Calculated properties

formula, space group, method, bare plasma frequency ω_pl [eV], square root of the mean-square Fermi velocity [×10⁵ m/s], resistivity–mean free path product (ρλ) [×10⁻¹⁶ Ω m²], lowest Drude plasma frequency [eV], maximum plasma frequency [eV], product of resistivity and electron mean free path along the most favourable axis [×10⁻¹⁶ Ω m²]
trigonal Sc3TiC2S2, No. 156, DFT (r2SCAN), 2.79, 3.74, 24.4, 0.77, 3.37, 16.9